Simulation summary

* calcium carbonate (CaCO3) (No. 4): r2SCAN meta-GGA energy above hull 15 meV/atom, cohesive energy 6.06 eV/atom, density 2.80 g/cm³; vs expt.: CaCO3 (R-3c): cohesive energy 2850 kJ/mol, or 5.908 eV per atom (standard enthalpy of atomization); CaCO3 (calcite, R-3c): density 2.7 g/cm³
* Co2GeMn2Si (No. 187), (1,1) superlattice: DFT-LDA volume 11 Å³/atom
* LaBi2O4Cl (P4/mmm): PET-OMat-S (machine-learned potential) lowest optical phonon at the zone centre (negative if imaginary) 44.65 cm⁻¹
* CSb2Sc6 (No. 225): r2SCAN meta-GGA wavelength (dip in reflectance) 520 nm, reflectance (dip in reflectance) 31 %